At the PBEsol+DMFT level, a (001)-oriented slab of Sn$_{2}$Pd$_{8}$Pt (thickness t ≈ 12 Å (ordered-cell indices)) shows a γ$_{el}$ of 10.99 mJ/(mol K²).

At the PBEsol+DMFT level, tetragonal AlCo$_{2}$Ta$_{2}$ (space group P4/mbm, No. 127) ((001) in-plane biaxial strain of -1.5%) shows a γ$_{el}$ of 9.170 mJ/(mol K²).

At the PBEsol+DMFT level, tetragonal Al$_{4}$Co$_{3}$ (space group I4/mmm, No. 139) ((001) in-plane biaxial strain of +1.5%) shows a γ$_{el}$ of 48.013 mJ/(mol K²).

At the PBEsol+DMFT level, orthorhombic Ni$_{5}$Zn (space group Cmmm, No. 65) shows a γ$_{el}$ of 67.32 mJ/(mol K²).

According to PBEsol+DMFT, tetragonal GaFe$_{8}$C$_{4}$ (space group I4/m, No. 87) has a γ$_{el}$ of 142.6 mJ/(mol K²).

At the PBEsol+DMFT level, TiMo2GaC2 (space group P63/mmc) shows a γ$_{el}$ of 6.918 mJ/(mol K²).

According to PBEsol+DMFT, cubic AlNiFeTa (space group F$\bar{4}$3m, No. 216) (using the TaFeIrAl cell parameters) has a γ$_{el}$ of 16.888 mJ/(mol K²).

According to PBEsol+DMFT, orthorhombic NiIr$_{2}$ (space group Immm, No. 71) has a γ$_{el}$ of 8.193 mJ/(mol K²).

According to PBEsol+DMFT, tetragonal Ti$_{2}$FeSi$_{2}$ (space group P4/mbm, No. 127) has a γ$_{el}$ of 18.200 mJ/(mol K²).

According to PBEsol+DMFT, orthorhombic NiScP (space group Pnma, No. 62) has a γ$_{el}$ of 0.465 mJ/(mol K²).

At the PBEsol+DMFT level, the (101) tetragonal PdMoHf$_{4}$ surface (space group P4/mmm, No. 123) (film 9.4 angstroms in thickness) shows a γ$_{el}$ of 19.242 mJ/(mol K²).

At the PBEsol+DMFT level, orthorhombic PtCo$_{2}$ (space group Cmcm, No. 63) shows a γ$_{el}$ of 50.73 mJ/(mol K²).

According to PBEsol+DMFT, hexagonal WCoP$_{2}$ (space group P6$_{3}$/mmc, No. 194) has a γ$_{el}$ of 5.792 mJ/(mol K²).

At the PBEsol+DMFT level, rhombohedral Ni$_{3}$ZnY$_{2}$ (space group R$\bar{3}$m, No. 166) shows a γ$_{el}$ of 9.594 mJ/(mol K²).

At the PBEsol+DMFT level, MoAs2 (space group Cmc21) (+2% biaxial strain in the (001) plane, other dimensions held) shows a γ$_{el}$ of 1.935 mJ/(mol K²).

At the PBEsol+DMFT level, the (001) orthorhombic Ni$_{2}$Co surface (space group Immm, No. 71) (film 7.3 angstroms in thickness) shows a γ$_{el}$ of 77.97 mJ/(mol K²).